Formula, Symmetry, Theory, Result
AlGeKSe₃, "P2₁/m, #11", r2SCAN+rVV10, mean Bader charge (K) 0.81 e; mean Bader charge (Al) 2.23 e; mean Bader charge (Ge) 0.56 e; mean Bader charge (Se) -1.20 e
Ba4BiO6, R-3c, r²SCAN, mean Bader charge (Ba) 1.53 e; mean Bader charge (Bi) 1.96 e; mean Bader charge (O) -1.35 e